With r2SCAN + spin-orbit coupling, we obtain for monoclinic InBiSr$_{2}$O$_{6}$ [P2$_{1}$/c] a undoped Seebeck coefficient with scattering by density of states (900 K) of -844 μV/K.
With HSE06 + spin-orbit coupling, we obtain for orthorhombic Ge$_{2}$TeSe [Pmc2$_{1}$] a undoped Seebeck coefficient with scattering by density of states (600 K) of -37 μV/K and a undoped Seebeck coefficient with scattering by density of states (900 K) of -51 μV/K.
Calculations on orthorhombic La$_{3}$NS$_{3}$ [Pnma] with r2SCAN + spin-orbit coupling yield a undoped Seebeck coefficient with scattering by density of states (900 K) of -918 μV/K.
With HSE06 + spin-orbit coupling, we obtain for orthorhombic NiW$_{2}$B$_{2}$ [Immm] a undoped Seebeck coefficient with scattering by density of states (300 K) of 3 μV/K, a undoped Seebeck coefficient with scattering by density of states (600 K) of 4 μV/K and a undoped Seebeck coefficient with scattering by density of states (900 K) of 5 μV/K.